Computed values

When S on O's site next to Si on Hf's site in monoclinic HfO2 [P21/c] is calculated with PBE0 (remark: the host may rearrange around S_O–Si_Hf(+8); S_O–Si_Hf(+8) may not be converged; S_O(+8) may not be converged; a level of S_O–Si_Hf may be missing), the binding energy of the complex (positive = bound) for (S_O–Si_Hf)^8+ from S_O^8+ + Si_Hf^0 is 3.43 eV.